Computed values

DFT (r2SCAN) gives Ca2Ru2BP2 (C2/m) an unscreened plasma energy of the conduction electrons of 3.68 eV, a smallest eigenvalue of the unscreened plasma frequency tensor of 1.59 eV, an energy of the lowest-lying plasmon of 17.30 eV, a solar absorptance of an opaque sample of 55 %, a visible light transmittance of a 10 nm film of 35 % and a hyperbolic bandwidth of 0.34 eV.
DFT (r2SCAN) predicts that HfMoCr<sub>4</sub> (F-43m) has an unscreened plasma energy of the conduction electrons of 4.01 eV, an energy of the lowest-lying plasmon of 10.33 eV, a solar absorptance of an opaque sample of 37 %, a visible light transmittance of a 10 nm film of 8 % and an absorptive part ε<sub>2</sub> of the interband dielectric function averaged from 800 to 2500 nm of 36.
DFT (r2SCAN) gives Pd<sub>3</sub>InSn<sub>2</sub> (Cmcm) an unscreened plasma energy of the conduction electrons of 6.49 eV, a smallest eigenvalue of the unscreened plasma frequency tensor of 5.35 eV, an energy of the lowest-lying plasmon of 9.64 eV, a localized surface plasmon resonance quality factor −ε<sub>1</sub>/ε<sub>2</sub> at 633 nm of 0.97 and a solar absorptance of an opaque sample of 29 %.
DFT (r2SCAN) predicts that Ba2In2Ge2As (C2/m) has an unscreened plasma energy of the conduction electrons of 2.59 eV, a smallest eigenvalue of the unscreened plasma frequency tensor of 0.95 eV, an energy of the lowest-lying plasmon of 11.09 eV, a solar absorptance of an opaque sample of 53 %, a visible light transmittance of a 10 nm film of 25 % and a hyperbolic bandwidth of 0.27 eV.